When amorphous Ni50Pd50 is calculated with r2SCAN (remark: a learned potential made the glass; some cells are partly ordered), the vibrational contribution to the entropy at 300 K is 4.26 k_B per atom and the zero-point vibrational energy (ZPVE) is 29.7 meV/atom.
When (B2O3)0.58(Al2O3)0.42 glass is calculated with r2SCAN+rVV10 (remark: a learned potential made the glass), the vibrational contribution to the entropy at 300 K is 1.55 k_B per atom and the zero-point vibrational energy (ZPVE) is 114 meV/atom.
We ran r2SCAN+rVV10 on 66.7ZnO·11.1Ga2O3·22.2WO3 glass (remark: a learned potential made the glass) and found that its vibrational contribution to the entropy at 300 K is 2.68 k_B per atom and its zero-point vibrational energy (ZPVE) is 65.6 meV/atom.
When 41.9SnO2·20.3In2O3·14.9Ga2O3·23WO3 glass is calculated with r2SCAN+rVV10 (remark: a learned potential made the glass), the vibrational contribution to the entropy at 300 K is 2.49 k_B per atom and the zero-point vibrational energy (ZPVE) is 68.8 meV/atom.
We ran r2SCAN+rVV10 on (ZnO)0.65(SnO2)0.35 glass (remark: a learned potential made the glass) and found that its vibrational contribution to the entropy at 300 K is 2.66 k_B per atom and its zero-point vibrational energy (ZPVE) is 62.0 meV/atom.
When amorphous Si88Mg12 oxynitride with 59% N is calculated with r2SCAN+rVV10 (remark: a learned potential made the glass), the vibrational contribution to the entropy at 300 K is 1.37 k_B per atom and the zero-point vibrational energy (ZPVE) is 106 meV/atom.
We ran r2SCAN+rVV10 on Hf0.6Lu0.4O0.72N0.72 glass (remark: a learned potential made the glass) and found that its vibrational contribution to the entropy at 300 K is 2.71 k_B per atom and its zero-point vibrational energy (ZPVE) is 63.3 meV/atom.
When amorphous Si48Y36Al16 oxide is calculated with r2SCAN+rVV10 (remark: a learned potential made the glass), the vibrational contribution to the entropy at 300 K is 1.95 k_B per atom and the zero-point vibrational energy (ZPVE) is 87.9 meV/atom.